Simulation summary

formula; space group; measured; functional; result
GaRuNiSc; F-43m; -; r2SCAN; "modulus of rigidity (G) 78.3 GPa; modulus of elasticity 203 GPa; Poisson's ratio ν 0.30; ρ 8.08 g/cc; B 167 GPa; universal elastic anisotropy index 0.08"
PbF₂; Fm-3m; shear modulus = 22.97 GPa (fluorite, 300 K, Hill average of single-crystal elastic constants, ultrasonic pulse), Young's modulus = 60.6 GPa (β), Poisson's ratio = 0.33 (β), density = 7.79 g/cm³ (fluorite, 300 K, X-ray density), bulk modulus = 63 GPa (cubic, 296 K, adiabatic); r2SCAN; "modulus of rigidity (G) 24.7 GPa; modulus of elasticity 66.9 GPa; Poisson's ratio ν 0.36; ρ 7.84 g/cc; B 77.3 GPa; universal elastic anisotropy index 0.03"
Sc2Mg2Ru; I4/mmm; -; r2SCAN; "modulus of rigidity (G) 38.2 GPa; modulus of elasticity 95.8 GPa; Poisson's ratio ν 0.25; ρ 3.86 g/cc; B 59.4 GPa; universal elastic anisotropy index 2.1"
C₆H₆BrCdNO₃; P-1; -; r2SCAN+rVV10; "modulus of rigidity (G) 6.1 GPa; modulus of elasticity 16.5 GPa; Poisson's ratio ν 0.35; ρ 2.60 g/cc; B 15.0 GPa; universal elastic anisotropy index 7.2"
In₃PdMg₃Ge₂; P-62m; -; r2SCAN; "modulus of rigidity (G) 24.9 GPa; modulus of elasticity 66.6 GPa; Poisson's ratio ν 0.34; ρ 6.02 g/cc; B 67.0 GPa; universal elastic anisotropy index 0.13"
Y₅SrS₆; C2/m; -; r2SCAN; "modulus of rigidity (G) 49.5 GPa; modulus of elasticity 126 GPa; Poisson's ratio ν 0.27; ρ 4.58 g/cc; B 90.7 GPa; universal elastic anisotropy index 1.8"
Al₃Ni₂CoZr₃; P-62m; -; r2SCAN; "modulus of rigidity (G) 61.4 GPa; modulus of elasticity 162 GPa; Poisson's ratio ν 0.32; ρ 6.21 g/cc; B 149 GPa; universal elastic anisotropy index 1.6"
cinnabar (HgS); P3221; -; r2SCAN+rVV10; "modulus of rigidity (G) 15 GPa; modulus of elasticity 37 GPa"
tetragonal YbLiF₄; -; density = 6.09 g/cm³ (single crystal); r2SCAN; "modulus of rigidity (G) 35.0 GPa; modulus of elasticity 93.0 GPa; Poisson's ratio ν 0.33; ρ 6.15 g/cc; B 90.3 GPa; universal elastic anisotropy index 1.2"
Pt₂Ni₃Si₂; C2/m; -; r2SCAN; "modulus of rigidity (G) 68.4 GPa; modulus of elasticity 186 GPa; Poisson's ratio ν 0.36; ρ 12 g/cc; B 221 GPa; universal elastic anisotropy index 0.43"
SnPdCe; Pnma; -; r2SCAN; "modulus of rigidity (G) 32.5 GPa; modulus of elasticity 86.2 GPa; Poisson's ratio ν 0.33; ρ 8.51 g/cc; B 81.4 GPa; universal elastic anisotropy index 0.18"
ScRhTe; P63mc; -; r2SCAN; "modulus of rigidity (G) 32 GPa; modulus of elasticity 86 GPa"
Sr3Co2O6; C2/m; -; r2SCAN+U; "modulus of rigidity (G) 56 GPa; modulus of elasticity 145 GPa"
Ca2Ag3Ga; Cm; -; r2SCAN; "modulus of rigidity (G) 18 GPa; modulus of elasticity 49 GPa"
Al₂CuCo; Fm-3m; -; r2SCAN; "modulus of rigidity (G) 86 GPa; modulus of elasticity 216 GPa"
CrBa₃O₅; I4/mcm; -; r2SCAN+U; "modulus of rigidity (G) 38.5 GPa; modulus of elasticity 99.1 GPa; Poisson's ratio ν 0.29; ρ 5.81 g/cc; B 77.2 GPa; universal elastic anisotropy index 0.34"
MnAg₂SiS₄; I-42m; -; r2SCAN; "modulus of rigidity (G) 17.2 GPa; modulus of elasticity 47.4 GPa; Poisson's ratio ν 0.38; ρ 4.14 g/cc; B 64.5 GPa; universal elastic anisotropy index 0.45"
PtNi₂Cr; P4/mmm; -; r2SCAN; "modulus of rigidity (G) 111 GPa; modulus of elasticity 282 GPa; Poisson's ratio ν 0.27; ρ 12.2 g/cc; B 200 GPa; universal elastic anisotropy index 0.49"
Al₂GaPtCa; I4mm; -; r2SCAN; "modulus of rigidity (G) 40.2 GPa; modulus of elasticity 104 GPa; Poisson's ratio ν 0.30; ρ 6.21 g/cc; B 86.1 GPa; universal elastic anisotropy index 0.18"
Cu₂Ir₂Y₃Si₄; Immm; -; r2SCAN; "modulus of rigidity (G) 85.1 GPa; modulus of elasticity 212 GPa; Poisson's ratio ν 0.24; ρ 7.64 g/cc; B 138 GPa; universal elastic anisotropy index 0.11"
Ba5Pt2Ge; I4/mcm; -; r2SCAN; "modulus of rigidity (G) 11.7 GPa; modulus of elasticity 31.0 GPa; Poisson's ratio ν 0.33; ρ 6.81 g/cc; B 29.8 GPa; universal elastic anisotropy index 0.16"
Mn2InGe; I4mm; -; r2SCAN; "modulus of rigidity (G) 45 GPa; modulus of elasticity 111 GPa"
Ru₂Ta₃; P4/nmm; -; r2SCAN; "modulus of rigidity (G) 75 GPa; modulus of elasticity 204 GPa"
Na6TeO6; R-3; -; r2SCAN; "modulus of rigidity (G) 34 GPa; modulus of elasticity 82 GPa"